First-principles data

HSE06 run on trigonal LiNbO₃, Hf-for-Li substitution finished: zero phonon line (hole capture at charge +2) = 4.15 eV, relaxation energy (hole capture at charge +2) = 0.46 eV, mean phonon energy (hole capture at charge +2) = 80 meV, lower bound on the Huang Rhys factor (hole capture at charge +2) = 5.8, classical barrier to nonradiative capture (hole capture at charge +2) = 7.35 eV, emission peak if radiative (hole capture at charge +2) = 3.69 eV
r2SCAN run on W₃MoOs₄ [Pmm2] finished: shear modulus = 118 GPa, Young's modulus = 319 GPa
r2SCAN run on Na₂ZnGeS₄ [I4̄] finished: energy above hull = 11 meV/atom, cohesive energy = 3.40 eV/atom, density = 2.85 g/cm³
r2SCAN+rVV10 run on cubic Pd(111)/tetragonal ZnSb₂O₆(100) interface (remark: this method failed a lab check: work of separation) finished: work of separation = 1.43 J/m²
r2SCAN run on Ca₂MnAs₂ [Cmc2₁] finished: mean Bader charge (Ca) = 1.43 e, mean Bader charge (Mn) = 0.73 e, mean Bader charge (As) = -1.79 e
DD-RSH-CAM run on Hf₃ZrS₆Se₂ [Pm], neutral Zr on the Hf site (site 1 of 3), 24-atom cell finished: calculated widest gap near the Fermi level = 1.600 eV, calculated gap between filled and empty levels = 1.600 eV
r2SCAN+rVV10 with HSE06 band edges run on gamma-Sr₂GeSe₄, F-for-Se substitution, site 4b at 0.25 0.08 0.81, in the growth that favours it most (remark: further charges may be stable) finished: formation energy with Fermi level in mid gap = 1.12 eV
r2SCAN + spin-orbit coupling run on PtBr₂Cl₂ [Cmmm] finished: valence spin splitting = 0.00 meV, valence spin splitting coefficient α = 0.00 eV Å, conduction spin splitting = 0.00 meV, conduction spin splitting coefficient α = 0.00 eV Å
HSE06+BSE run on Lu₆UO₁₂ [R3̄] (remark: doubtful) finished: binding energy of the lowest direct exciton = 1.003 eV, refractive index at 589 nm with excitons = 2.045
PBEsol run on ZrRuNiGa [F-43m] (remark: without LO-TO splitting) finished: highest zone-center phonon frequency = 217 cm-1
anisotropic Eliashberg theory in r2SCAN run on Sc7O8 [Fm-3m], spin-orbit: if heavy finished: superconducting temperature by anisotropic Eliashberg theory in r2SCAN, with any correction for spin-orbit coupling = 4.4 K
r2SCAN+rVV10 run on C₄H₁₄O₈P₂Zn [C2/c] finished: electron density of states mass = 1.2 m_e, effective density of conduction states at 300 K = 3.2e+19 per cm³, distance to the next conduction band = 1.12 eV, hole mass = 1.8 m_e, hole density of states mass = 9.7 m_e, effective density of valence states at 300 K = 7.5e+20 per cm³
r2SCAN run on Cu2ZnGeSe2S2 [Fmm2] (remark: signs depend on the cell's orientation) finished: piezoelectric strain coefficient (d15) = 1.0 pC/N, piezoelectric strain coefficient (d24) = 1.2 pC/N, piezoelectric strain coefficient (d31) = 0.2 pC/N, piezoelectric strain coefficient (d32) = 0.2 pC/N, piezoelectric strain coefficient (d33) = 1.0 pC/N
r2SCAN+U run on SrLaMo₂O₈ [I4̄], at 600 K finished: lattice thermal conductivity (a) = 1.9 W/(m K), lattice thermal conductivity (b) = 1.9 W/(m K), lattice thermal conductivity (c) = 1.6 W/(m K)
r2SCAN run on Y₃ScSn₂C [Immm] finished: band centre from the Fermi level (filled shells, Sn 5p) = -2.03 eV, electrons per atom (filled shells, C 2p) = 3.4, band centre from the Fermi level (filled shells, C 2p) = -2.54 eV
r2SCAN+D3(BJ) run on GeP [R3̄m], on the lattice of SiP finished: mean distance to the nearest neighbour = 2.298 Å, mean distance from the Ge site to its 4 nearest neighbours = 2.331 Å
r2SCAN run on BiNiSe [Pmn21] finished: log moment slope with log volume = 6.93, hydrostatic bulk modulus = 83.3 GPa
r2SCAN with HSE06 band edges run on Ge(SeO₃)₂ [P2₁/c], Ge vacancy finished: zero phonon line (electron capture at charge 0) = 3.17 eV, relaxation energy (electron capture at charge 0) = 2.49 eV
r2SCAN+rVV10 run on LaSbOSe₂ [P4/nmm] finished: permittivity at 633 nm (ε1) = 0.22, permittivity at 633 nm (ε2) = 10
r2SCAN run on CaMgAg [Cmcm] finished: resistivity times mean free path along worst axis = 17.7 ×10⁻¹⁶ Ω m²
LDA run on 4H-Ag, -1% uniaxial strain along [11-20] finished: density of states within about 0.2 eV of the Fermi level = 0.278 states/eV per atom, mean Fermi velocity = 13.61 10⁵ m/s, energy relative to the unstrained cell = 0.566 meV/atom, uniaxial stress, positive in tension = -1.355 GPa
r2SCAN run on NaMn₅S₈ [P1] finished: log moment slope with log volume = 0.24, hydrostatic bulk modulus = 33.8 GPa
r2SCAN run on V₂MnGa [Immm] finished: resistivity times mean free path along worst axis = 22.2 ×10⁻¹⁶ Ω m²
vdW-DF3-opt1 run on CuGa₃Bi₂Se₂ [P4̄m2] finished: density of states within about 0.2 eV of the Fermi level = 0.204 states/eV per atom